{"formula": "AlZnScO₄", "sg": "No. 74", "xc": "DFT-PBEsol", "unit cell volume [Å³]": 298.7, "number of formula units Z": 4, "volume per atom [Å³]": 10.67}
{"formula": "Bi2Pd", "sg": "I4/mmm", "xc": "r2SCAN+D3(BJ)", "volume of the conventional unit cell (Z = 2) [Å³]": 146.9}
{"formula": "Co₂Ta", "sg": "No. 227", "xc": "DFT-PBEsol", "unit cell volume (Z = 8) [Å³]": 293.2}
{"formula": "SnSi₄C", "sg": "No. 8", "xc": "DFT-PBEsol", "unit cell volume (12 atoms) [Å³]": 220.4, "volume per atom [Å³]": 18.36}
{"formula": "ZrBr3", "sg": "Fddd", "xc": "r2SCAN+rVV10", "cell volume V [Å³]": 1890, "number of atoms in the cell": 64}
{"formula": "Al₂MnSi", "sg": "No. 136", "xc": "r2SCAN+rVV10", "volume of the conventional unit cell (16 atoms) [Å³]": 240.8, "volume per atom [Å³]": 15.05}
{"formula": "MoV₂SeTe₅", "sg": "No. 8", "xc": "r2SCAN+rVV10", "conventional cell volume [Å³]": 452.0, "number of formula units Z": 2}
{"formula": "Al₃Hg", "sg": "No. 187", "xc": "WC", "volume of the unit cell [Å³]": 70.50, "number of formula units Z": 1}
{"formula": "CaPdZn", "sg": "P-62m", "xc": "DFT (r2SCAN)", "cell volume (Z = 3) [Å³]": 178.3}
{"formula": "Co₆Hf₅Sc", "sg": "No. 71", "xc": "DFT (r2SCAN)", "cell volume V [Å³]": 380.2, "number of atoms in the cell": 24, "volume per atom [Å³]": 15.84}
{"formula": "Al₄Tl₄P₄Sb₃As", "sg": "No. 156", "xc": "PET-MAD-S 1.6 (machine-learned potential)", "unit-cell volume [Å³]": 437.1, "number of atoms in the cell": 16, "volume per atom [Å³]": 27.32}
{"formula": "KNa₂I₃O₉", "sg": "No. 158", "xc": "DFT (r2SCAN)", "conventional cell volume (30 atoms) [Å³]": 497.7, "volume per atom [Å³]": 16.59}